{"compound": "AgGe2O6As", "space_group": "C2/c", "method": "r2SCAN meta-GGA", "energy above the hull (EAH) [meV/atom]": 129, "cohesive energy of the solid [eV/atom]": 4.39, "ρ_calc [g/cm³]": 5.27}
{"compound": "LiAs", "space_group": "P21/c", "method": "r2SCAN meta-GGA", "energy above the hull (EAH) [meV/atom]": 0.0, "cohesive energy of the solid [eV/atom]": 2.80, "ρ_calc [g/cm³]": 3.76, "expt.": "density 3.77 g/cm³ (monoclinic, X-ray)"}
{"compound": "BiMnO3", "space_group": "Pnma", "method": "r2SCAN+U", "energy above the hull (EAH) [meV/atom]": 32, "ΔE_f with SOC [eV/atom]": -1.576}
{"compound": "BiAgSe2", "space_group": "R-3m", "method": "r2SCAN+rVV10", "energy above the hull (EAH) [meV/atom]": 150, "cohesive energy of the solid [eV/atom]": 2.96, "ρ_calc [g/cm³]": 6.25, "ΔE_f with SOC [eV/atom]": -0.103, "expt.": "BiAgSe2 (P-3m1): formation enthalpy -94.1 kJ/mol, or -0.244 eV/atom (298 K, EMF); BiAgSe2 (room-temperature phase, hexagonal, P-3m1): density 7.94 g/cm³ (298 K, X-ray)"}